vanadium gallium phosphide V2GaP (space group P63/mmc) by PET-MAD-S 1.6 (machine-learned potential) -> unit cell volume 116.6 Å³, number of atoms in the cell 8
intermetallic NbPt5Zn2 (space group I4/mmm) by PBEsol -> unit-cell volume 235.7 Å³, number of formula units Z 2
scandium monocarbide (ScC) (space group Pmmn) by r²SCAN -> cell volume 100.0 Å³, number of atoms in the cell 8
copper indium aluminum oxide CuIn2AlO5 (space group P3m1) by BEEF-vdW -> volume of the conventional unit cell (9 atoms) 117.3 Å³
thallous oxide (Tl2O) (space group P-3m1) by rev-vdW-DF2 -> cell volume V (3 atoms) 71.10 Å³
platinum silver boride Pt2AgB (space group P-3m1) by r²SCAN -> cell volume 57.87 Å³, number of formula units Z 1
intermetallic Co3Ni2Ag (space group P-3m1) by SevenNet-l3i5 (machine-learned potential) -> unit cell volume 72.08 Å³, number of formula units Z 1
intermetallic Zr2IrNi (space group Amm2) by GAM (remark: doubtful: it relaxed to a cell whose proportions differ from the given one's by over 8%) -> unit cell volume 142.5 Å³, number of formula units Z 2
aluminum gold boride AlAuB4 (space group P6/mmm) by PBEsol -> volume of the conventional unit cell 56.10 Å³, number of atoms in the cell 6
intermetallic Re3PtFe4 (space group Fmm2) by PBEsol -> unit cell volume (Z = 4) 390.8 Å³, volume per atom 12.21 Å³
Sn2Ge2S3Se5 (space group Pm) by r²SCAN+D3(BJ) -> unit cell volume 282.8 Å³, number of atoms in the cell 12
Sn3GeSSe7 (space group Cm) by PET-MAD-S 1.6+D3(BJ) (machine-learned potential) -> unit cell volume 596.6 Å³, number of formula units Z 2, volume per atom 24.86 Å³